Q: What does r2SCAN+rVV10 give for P63/mcm Y5Si3(0001) on P-6m2 TaN(10-10)?
A: The work of separation is 1.88 J/m², the shortest distance across is 2.24 Å and the contact potential is -3.10 eV.